Computed values

Pt$_6$Ge$_2$Si (P$\bar{6}$2m) / r²SCAN / permittivity at 633 nm (ε1) 13 / permittivity at 633 nm (ε2) 30
La$_6$Si$_2$PBr$_3$ (C2/m) / r2SCAN+rVV10 / volume 29.7 Å³/atom
sodium phosphide (NaP$_{15}$) (P$\bar{1}$) / r2SCAN+rVV10 shifted to the HSE06 gap / calculated onset above band gap 0.28 eV / onset of direct absorption at 10 per μm 2.63 eV / direct absorption at 589 nm 0.00 per μm / efficiency of an ideal solar cell 0.5 μm thick by direct absorption 14.2 %
ZB GaAs, complex of an As antisite on the Ga site and Si substituting for Ga / r²SCAN / lowest energy found relative to the nearest pair (charge +3, 5.67 Å apart) -0.17 eV
C$_{10}$H$_{10}$CdCl$_2$N$_2$S$_2$ (C2/c) / r2SCAN+rVV10 / electrons per atom (filled shells, N 2p) 3.6 / band centre from the valence band top (filled shells, N 2p) -7.14 eV / electrons per atom (filled shells, H 1s) 0.6 / band centre from the valence band top (filled shells, H 1s) -6.52 eV / electrons per atom (filled shells, Cd 4d) 10 / band centre from the valence band top (filled shells, Cd 4d) -7.34 eV
Sc-Pd-Zn-Ga compound Sc$_4$Pd$_2$ZnGa (R$\bar{3}$m) / r²SCAN / field gradient Vzz (Pd) -0.13 ×10²¹ V/m² / field gradient's asymmetry (Pd) 0.00 / quadrupole coupling size (Pd) 2.14 MHz / highest NQR line (Pd) 0.642 MHz / field gradient Vzz (Zn) -0.28 ×10²¹ V/m² / field gradient's asymmetry (Zn) 0.00
Ca-Co-Rh-Sn compound Ca$_2$CoRhSn$_4$ (Amm2) / r²SCAN / electrons per atom (filled shells, Co 3d) 8.1 / band centre from the Fermi level (filled shells, Co 3d) -1.41 eV / electrons per atom (filled shells, Rh 4d) 8.6 / band centre from the Fermi level (filled shells, Rh 4d) -2.53 eV / electrons per atom (filled shells, Sn 5s) 1.5 / band centre from the Fermi level (filled shells, Sn 5s) -7.62 eV
AlZr$_4$SiC$_2$ (P$\bar{6}$m2) / r²SCAN / formation energy -0.83 eV/atom
platinum iron nickel silicide (Pt$_2$FeNi$_2$Si$_2$) (C2/m) / SevenNet-0 (machine-learned potential) / formation energy -0.50 eV/atom
rubidium calcium fluoride (RbCaF$_3$) (Pm$\bar{3}$m) / r²SCAN / nearest neighbours (Ca–F) 2.22 Å / nearest neighbours (Rb–F) 3.15 Å
thallium calcium zinc chloride (Tl$_{24}$CaZn$_7$Cl$_{40}$) (I$\bar{4}$m2) / HSEsol / volume 27.6 Å³/atom
Hf-Tc-Sn compound HfTcSn (I4/mmm) / r²SCAN / permittivity at 633 nm (ε1) 13 / permittivity at 633 nm (ε2) 19
cubic InAu₂Dy (Fm3̄m) / r²SCAN / states at the Fermi level 0.38 per eV per atom
vanadium molybdenum antimonide (V$_6$Mo$_5$Sb) (Immm) / r²SCAN / formation energy -0.13 eV/atom
BiSbTe$_3$, 2D form, uniaxially strained by +4% along a shortest lattice vector / HSEsol / ionization potential 5.52 eV
calcium samarium aluminum oxide (CaSmAlO$_4$) (I4mm), temperature: 300 / HSE / lattice thermal conductivity along c at 300 K by the Boltzmann equation in HSE06 5.34 W/(m K)
NbCrB4 (Immm) / r²SCAN / quadrupole coupling size (Cr) 8.71 MHz / highest NQR line (Cr) 4.47 MHz / field gradient Vzz (B) 0.59 ×10²¹ V/m² / field gradient's asymmetry (B) 0.02 / quadrupole coupling size (B) 0.578 MHz / highest NQR line (B) 0.289 MHz
Mg15Si (P-6m2), neutral Mg vacancy (site 2 of 5), 48-atom cell, Si-rich / TM (remark: doubtful: it includes the strain energy of another functional's geometry) / formation energy 1.02 eV
Rb$_3$CO$_3$F (R$\bar{3}$c), electron carriers / HSE06 + SOC / Seebeck coefficient at 900 K (doping 1e+18 per cm³) -551 μV/K / Seebeck coefficient at 900 K (doping 1e+19 per cm³) -354 μV/K / Seebeck coefficient at 900 K (doping 1e+20 per cm³) -169 μV/K
lanthanum selenide (LaSe$_2$) (P4bm) / r2SCAN+rVV10 / electron mass (in the ab plane) 0.35 m_e / electron mass (along c) 0.60 m_e
Ga$_2$GeTe (I$\bar{4}$2d), Ga vacancy, under the most favorable growth conditions for the defect / r2SCAN+rVV10 with HSE06 band edges (remark: further charges may be stable) / formation energy with Fermi level at valence band top (charge +1) 2.34 eV / formation energy with Fermi level at valence band top (charge -1) 2.39 eV / formation energy with Fermi level at valence band top (charge -2) 3.00 eV / formation energy with Fermi level at valence band top (charge -3) 3.90 eV
Pu$_2$N$_2$Te (I4/mmm) / r²SCAN / resistivity times mean free path along worst axis 136 ×10⁻¹⁶ Ω m² / spin polarisation of current 100 %
bismuth scandium oxide (BiSc$_2$O$_5$) (Pc) / r2SCAN+rVV10 / density 6.14 g/cm³ / energy above competing phases 48 meV/atom / cohesive energy 5.99 eV/atom
Ca-Cu-Ag compound Ca$_3$Cu$_2$Ag$_4$ (C2/m) / r²SCAN / resistivity times mean free path along worst axis 25.0 ×10⁻¹⁶ Ω m²
4H-SiC, complex of F substituting for C and a C vacancy / HSE / transition level above valence band (0/-1) 2.20 eV / transition level below conduction band (0/-1) 0.94 eV
manganese germanide (Mn$_3$Ge) (I4/mmm), under biaxial strain of +1% in the (100) plane / r²SCAN (remark: not the ground state) / lowest optical phonon at the zone centre (negative if imaginary) 183.4 cm⁻¹
NpNaTe$_2$O$_8$ (P$\bar{1}$) / r²SCAN / field gradient Vzz (Na) -1.48 ×10²¹ V/m² / field gradient's asymmetry (Na) 0.67 / quadrupole coupling size (Na) 3.71 MHz / highest NQR line (Na) 1.99 MHz / field gradient Vzz (Np) 121 ×10²¹ V/m² / field gradient's asymmetry (Np) 0.10
magnesium scandium niobium nitride (MgSc$_2$Nb$_3$N$_6$) (C2/m) / r²SCAN / states at the Fermi level per eV per atom of its element (Sc 3d) 0.15 / states at the Fermi level per eV per atom of its element (Nb 4d) 0.71 / states at the Fermi level per eV per atom of its element (N 2p) 0.095
Sr-Ca-Rh-Au compound Sr$_2$Ca$_6$RhAu (Fm$\bar{3}$m) / r²SCAN / electrons per atom (filled shells, Rh 4d) 9.2 / band centre from the Fermi level (filled shells, Rh 4d) -1.99 eV / electrons per atom (filled shells, Au 5d) 9.9 / band centre from the Fermi level (filled shells, Au 5d) -4.93 eV
Be3HgTe4 (P-43m), +3% biaxial strain in the (110) plane / PET-OMAD-S (machine-learned potential) / volume 26.0 Å³/atom
Ti-Co-Ir compound TiCoIr$_2$ (P4/mmm) / r²SCAN / wavelength (dip in reflectance) 630 nm / reflectance (dip in reflectance) 56 %
C9Fe3O9Te2 (P-1), at 0.5 GPa / r2SCAN+rVV10+SOC (remark: doubtful) / hole mass (harmonic mean over directions) 4.731 m_e